compound, symmetry, system, functional, remark, electron effective mass m* [m_e], expt.
monoclinic RbTlHgS2, P2/c, -, optB88-vdW, -, 0.42, -
In4Se3S, Cm, -, r²SCAN+D3(BJ), -, 0.13, -
rhombohedral Na2TlYCl6, R-3, -, r²SCAN+rVV10, -, 1.50, -
monoclinic K4Cr2O7, C2, -, r²SCAN+U, -, 26.00, -
trigonal MnInPaO6, P312, -, r²SCAN+U, -, 11.00, -
tetragonal zinc monoselenide (ZnSe), P4_2/mnm, -, r2SCAN, -, 0.15, ZnSe (F-43m): electron mass = 0.14 m_e (298 K)
monoclinic RuFeP4, P2/m, "+2% biaxial strain in (001), no Poisson relaxation", rMS-RPBEl, -, 1.07, -
monoclinic Y3BiS6, P2_1/m, -, r2SCAN, -, 1.20, -
triclinic C14H10FN3O, P-1, -, r²SCAN+rVV10, -, 5.10, -
trigonal SnAs2O6F2, P-3m1, -, PBEsol, -, 0.42, -
monoclinic AgCuAl2S2Te2, C2, -, r2SCAN, -, 0.23, -
monoclinic Be2V2O7, C2/c, -, r2SCAN, -, 9.20, -
trigonal Ba2(OH)2IBr, P3m1, -, r2SCAN, -, 0.42, -
monoclinic Sr6Sb2AsBr3, C2/m, -, PBEsol, doubtful, 0.23, -
Zn2In2O5, P63/mmc, -, r2SCAN, -, 0.20, -
rhombohedral CaSn2N2, R-3m, -, r²SCAN+rVV10, -, 0.96, -
C8H10Br2CdN6O2, P-1, -, r²SCAN+rVV10, -, 8.50, -
triclinic C18H14O2Se2, P-1, +1.5% (010) biaxial strain, rVV10, doubtful, 1.26, -
hexagonal gallium sesquioxide (Ga2O3), P6_3/mmc, -, r2SCAN, -, 0.25, "Ga2O3 (β, C2/m): electron mass = 0.28 m_e (isotropic average, n-type, optical Hall effect)"
triclinic ScInTeS5, P1, -, LDA, -, 1.10, -
trigonal HfZrTiO6, P3m1, -, PBEsol, doubtful, 2.53, -
monoclinic KTlGe2H6, Pm, -, vdW-DF3-opt2, doubtful, 0.38, -
tetragonal Sr8As5H, I-4, -, r²SCAN+rVV10, -, 1.90, -
triclinic C50H56F4N4O2, P-1, -, rMS-RPBEl, -, 1.81, -
rhombohedral SrCaNI, R-3m, -, r²SCAN+D3(BJ)-ATM+SOC, -, 0.54, -
SrMnPoO6, P312, -, r2SCAN, -, 1.10, -
triclinic C14H10N2O, P-1, -, r²SCAN+rVV10, -, 4.80, -
tetragonal Ga4GeSb2Te, I-42m, -, TASK, -, 0.05, -
monoclinic C6H14AgClN2O4, P2_1/m, -, r²SCAN+rVV10, -, 1.50, -
monoclinic MgV3O4F4, Pm, -, r²SCAN+U, -, 7.70, -
monoclinic SrCu(SeO3)2, C2/c, -, r2SCAN, -, 36.00, -
triclinic C5H12Br3Cu2N, P-1, -, r²SCAN+rVV10, -, 0.72, -